DFT results

Compound  Symmetry  System  Functional  Remark  Result
Ca2(Se2O5)(SeO3)  P-1  (010) surface, ending in O over O, Se and Se  r²SCAN  -  calculated energy gap at the surface 3.94 eV
YNiP  P63/mmc  -  r²SCAN  metallic, and in good metals electrons carry most of the heat  electronic heat conductivity λe at 300 K by the Wiedemann–Franz–Lorenz law 27 W/(m K); bulk modulus divided by modulus of rigidity 1.96; compressional wave velocity 6.15 km s⁻¹; shear sound velocity 3.39 km s⁻¹; Debye sound velocity vD 3.78 km s⁻¹; Debye temperature θD 438 K; glass limit of κ_lat 1.1 W/(m K)